Calculated properties

According to r2SCAN on a learned potential's paths, Zn(i) migration in N2 O1 Ti1 Zn2 [Cmc2_1] (ion charge: 2, path: the easiest that leads in all three directions) has a migration barrier Em for 3D percolation of 0.21 eV.

At the r2SCAN on a learned potential's paths level, aluminum diffusion via vacancies in Al8 Sr3 Y1 [R3m] (path: the easiest that leads in all three directions) shows a migration barrier Em for 3D percolation of 1.23 eV.